compound & symmetry & method & shallow-acceptor binding energy (hydrogenic effective-mass model) [meV] & acceptor Bohr radius [angstrom] & hydrogenic donor binding energy [meV] & donor Bohr radius [angstrom] & static permittivity ε_s in the screened Coulomb potential of a point charge \\
\hline
PbGe7O16 & Immm & r²SCAN & 140.0 & 3.5 & 15.8 & 29.4 & 15.5 \\